Computed values

rhombohedral EuUO4 (R-3m, #166) by DFT (r2SCAN) => magnitude of the Eu spin magnetic moment with spin-orbit coupling 6.21 μB, magnitude of the U spin magnetic moment with spin-orbit coupling 0.57 μB, net spin magnetisation including spin-orbit coupling 6.92 μB per formula unit
monoclinic Sr4CmTi5O15 (C2/m, #12) by r2SCAN+U => size of the spin moment μ_S per curium atom with spin-orbit interaction included 6.49 μB, net spin magnetisation including spin-orbit coupling 5.87 μB per formula unit
cubic Tl4SrMn3F12 (Im-3m, #229) by r2SCAN+U => magnitude of the Mn spin magnetic moment with spin-orbit coupling 4.17 μB
monoclinic K2Pu2O7 (P21/m, #11) by r2SCAN+U => magnitude of the Pu spin magnetic moment with spin-orbit coupling 1.60 μB, net spin magnetisation including spin-orbit coupling 3.70 μB per formula unit
monoclinic CeCr4Am3O12 (Pm, #6) by r2SCAN+U => magnitude of the Ce spin magnetic moment with spin-orbit coupling 0.89 μB, magnitude of the Cr spin magnetic moment with spin-orbit coupling 2.36 μB, magnitude of the Am spin magnetic moment with spin-orbit coupling 5.28 μB, net spin magnetisation including spin-orbit coupling 18.49 μB per formula unit
HfMn2Al5 (I4/mmm) by DFT (r2SCAN) => magnitude of the Mn spin magnetic moment with spin-orbit coupling 2.94 μB, net spin magnetisation including spin-orbit coupling 5.61 μB per formula unit
rhombohedral CrAt3 (R-3, #148) by r2SCAN+rVV10 => magnitude of the Cr spin magnetic moment with spin-orbit coupling 3.35 μB, net spin magnetisation including spin-orbit coupling 3.17 μB per formula unit
WO(PO4) (Fddd) by r2SCAN+U => magnitude of the W spin magnetic moment with spin-orbit coupling 0.42 μB